First-principles data

HfPbS₃ (space group No. 221) by r²SCAN => cell volume V (5 atoms) 120.5 Å³